Simulation summary

| compound | functional | remark | total magnetic moment per atom [μB/atom] |
|---|---|---|---|
| L21 AlHfNi2 | LAK | in its own antiferromagnetic order | 0.0 |